formula, symmetry, functional, γ_el [mJ/(mol K²)]
Ta-Pd compound Ta5Pd2, "I4/mmm, No. 139", PBEsol+DMFT, 13.454